DFT results

We ran r2SCAN on Zn5InTe6 [P3m1] and found that its volume of the unit cell (Z = 2) is 701.5 Å³.
We ran r2SCAN+rVV10 on C24H22I6S6 [#2] and found that its volume of the unit cell (58 atoms) is 865.9 Å³.
When Fe3Co4Ga [#123] is calculated with PBEsol, the volume of the unit cell (8 atoms) is 88.88 Å³.
When AlGa2P2Sb [#8] is calculated with r2SCAN, the volume of the unit cell (12 atoms) is 275.0 Å³.
We ran rev-vdW-DF2 on Sb2AsTeS [#12] and found that its volume of the unit cell is 548.9 Å³ and its number of formula units Z is 4.
We ran PBE on Fe3Al2Si3 [#2] and found that its volume of the unit cell (16 atoms) is 196.5 Å³ and its volume per atom is 12.28 Å³.
When Ba2Pd [I4/mmm] is calculated with HSE06, the volume of the unit cell (6 atoms) is 245.6 Å³.
We ran r2SCAN on Fe4Rh2Pd3 [#164] and found that its volume of the unit cell (Z = 1) is 124.6 Å³ and its volume per atom is 13.85 Å³.
When InGaAl2P2SbAs [#8] is calculated with r2SCAN, the volume of the unit cell (16 atoms) is 388.9 Å³.
When CaMgCd4 [#216] is calculated with r2SCAN, the volume of the unit cell (24 atoms) is 565.9 Å³ and the volume per atom is 23.58 Å³.
We ran r2SCAN on Y3Fe2Si3 [#63] and found that its volume of the unit cell is 604.2 Å³, its number of formula units Z is 4 and its volume per atom is 18.88 Å³.
We ran r2SCAN on CoMnGaCrN4 [#31] and found that its volume of the unit cell is 517.0 Å³ and its number of formula units Z is 6.